r²SCAN+U predicts that CoVO4 (C2/m) has an energy to create one oxygen vacancy on a crystal facet of 0.45 eV.
r²SCAN gives ZnRh2O4 (Fd-3m) (element: O, face: (1 0 0)) an energy to create one oxygen vacancy on a crystal facet of 1.78 eV.